Calculated properties

NiMn(OH)2Cl2 (P3m1, trigonal) by r2SCAN+U+rVV10 => magnetic moment 0.25 Bohr magnetons per atom
ErPS (Pnma) by r2SCAN => strongest infrared line wavenumber 238 cm-1, highest infrared intensity among the vibrational modes 282 km/mol, total IR intensity 965 km/mol, highest polar LO phonon frequency 396 cm-1
LiPuSnCl6 (P-31c) by r2SCAN+U => magnetization 0.24 T
Pt3Si (Pm-3m, cubic) by HISS => frequency of the lowest Γ-point optical mode (negative values denote imaginary frequencies) -125.2 cm-1
CuInTiTe3 (Cmcm) by r2SCAN+rVV10 => electric field gradient Vzz at Cu 0.27 ×10²¹ V/m², EFG asymmetry (Cu) 0.36, Cu quadrupolar coupling magnitude 1.43 MHz, position of the highest-frequency peak in the copper NQR spectrum 0.729 MHz, electric field gradient Vzz at In -0.79 ×10²¹ V/m², EFG asymmetry (In) 0.01
NaRa2O6Br (Fm-3m, cubic), (001) in-plane biaxial strain of -1.5%, no out-of-plane cell relaxation by PET-MAD-S 1.6+D3(BJ) (machine-learned potential) => frequency of the lowest Γ-point optical mode (negative values denote imaginary frequencies) 87.64 cm-1
Ti2VIr (Ama2, orthorhombic) by r2SCAN => Fermi-level density of states g(EF) in the presence of SOC 0.88 per eV per atom, cohesion energy calculated with SO coupling 5.68 eV atom⁻¹
Rb2Sc2NpSe6 (C2/m) by r2SCAN+rVV10 => Rb 4p electron count per atom (filled states) 6.0, occupied Rb 4p band center relative to the valence band maximum -10.58 eV, Sc 3d electron count per atom (filled states) 1.6, Np 6d electron count per atom (filled states) 2.3, Np 5f electron count per atom (filled states) 4.0, occupied Np 5f band center relative to the valence band maximum -0.47 eV
Ta6Mo2Rh (C2/m, monoclinic) by r2SCAN => unscreened Drude plasma energy 4.36 eV, minimum principal-axis bare plasma energy ħω_p,min 3.72 eV, lowest volume plasmon energy Ep 22.79 eV, solar absorptance of an opaque sample 37 %, T_vis of a 10 nm film 13 %, hyperbolic bandwidth 0.00 eV
Hg3SeS2 (Cmc21), electrons by r2SCAN+SOC (remark: The undoped crystal's own electrons and holes change the coefficient by 10 μV/K or more up to 10¹⁸ per cm³ at 300 K, up to 10¹⁹ at 600 K and up to 10¹⁹ at 900 K, and the second set's often at heavier doping and lower temperature too. Those values hang on the gap, and on giving electrons and holes the same relaxation time. r2SCAN can close a real gap. HSE06 gives these bands a gap of 0.23 eV) => S at carrier concentration 1e+18 cm⁻³ and T = 600 K -63 μV/K, S at carrier concentration 1e+19 cm⁻³ and T = 600 K -76 μV/K
BZT (Ba3ZnTa2O9), negative charge carriers (e⁻) by r2SCAN+SOC => largest ratio of power factor to scattering time at 300 K 11 ×10¹⁰ W/(m K² s), largest ratio of power factor to scattering time at 600 K 30 ×10¹⁰ W/(m K² s), largest ratio of power factor to scattering time at 900 K 47 ×10¹⁰ W/(m K² s)
RbHo2Cu3S5 (Cmcm, orthorhombic) by r2SCAN => electric field gradient Vzz at Rb 4.30 ×10²¹ V/m², EFG asymmetry (Rb) 0.55, Rb quadrupolar coupling magnitude 13.9 MHz, position of the highest-frequency peak in the rubidium NQR spectrum 7.27 MHz